First-principles data

Ti₃Al₅ (space group Cmmm, no. 65) by r²SCAN => reflectance at 450 nm 51 %, reflectance at 550 nm 52 %, reflectance at 633 nm 55 %, reflectance at 650 nm 55 %